a learned potential, harmonic, at constant volume, on a structure that the potential relaxed and DFT didn't gives tetragonal AsCaPt$_3$ [P4/nmm] (element: Pt) a harmonic heat capacity at 298 K by a learned potential of 119.0 J/(mol K).

a learned potential, harmonic, at constant volume, on a structure that the potential relaxed and DFT didn't gives rhombohedral C$_4$CuNa$_3$ [R3m] a harmonic heat capacity at 298 K by a learned potential of 163.2 J/(mol K).

PET-OMat, harmonic, at constant volume, on a structure that the potential relaxed and DFT didn't predicts that monoclinic Co$_5$Li$_4$O$_{10}$ [C2/m] has a harmonic heat capacity at 298 K by a learned potential of 346 J/(mol K).

PET-OMat, harmonic, at constant volume, on a structure that the potential relaxed and DFT didn't gives cubic AlInSc$_2$ [Fm$\bar{3}$m] a harmonic heat capacity at 298 K by a learned potential of 93.6 J/(mol K).

a learned potential, harmonic, at constant volume, on a structure that the potential relaxed and DFT didn't predicts that K2Nb2Si3O12 [P213] has a harmonic heat capacity at 298 K by a learned potential of 329 J/(mol K).

a learned potential, harmonic, at constant volume, on a structure that the potential relaxed and DFT didn't gives monoclinic B$_3$Ca$_4$NaO$_9$ [Pm] a harmonic heat capacity at 298 K by a learned potential of 289 J/(mol K).

a learned potential, harmonic, at constant volume, on a structure that the potential relaxed and DFT didn't gives hexagonal Be$_5$Pd$_2$Y [P$\bar{6}$m2] a harmonic heat capacity at 298 K by a learned potential of 157.6 J/(mol K).

a learned potential, harmonic, at constant volume, on a structure that the potential relaxed and DFT didn't gives tetragonal Ca$_2$F$_{18}$Pb$_7$ [P4$_2$/mnm] a harmonic heat capacity at 298 K by a learned potential of 626 J/(mol K).

a learned potential, harmonic, at constant volume, on a structure that the potential relaxed and DFT didn't gives orthorhombic Hg$_2$LaNi [Cmcm] a harmonic heat capacity at 298 K by a learned potential of 97.6 J/(mol K).

PET-OMat, harmonic, at constant volume, on a structure that the potential relaxed and DFT didn't gives triclinic Fe$_7$O$_{10}$ [P$\bar{1}$] a harmonic heat capacity at 298 K by a learned potential of 335 J/(mol K).

a learned potential, harmonic, at constant volume, on a structure that the potential relaxed and DFT didn't predicts that tetragonal Au$_3$Mo$_2$Tc$_3$Zn$_4$ [P4/mmm] has a harmonic heat capacity at 298 K by a learned potential of 286 J/(mol K).

a learned potential, harmonic, at constant volume, on a structure that the potential relaxed and DFT didn't gives PdPtGe2Se2 [P21] a harmonic heat capacity at 298 K by a learned potential of 139.2 J/(mol K).